Simulation summary

We ran rev-vdW-DF2 on Te2Se (space group P63mc) and found that its net magnetic moment is 0.00 μB/formula unit.

We ran HLE17 on Sc₂MnNbO₇ (space group Cm) (remark: another spin order may be lower) and found that its net magnetic moment is 4.00 μB/formula unit.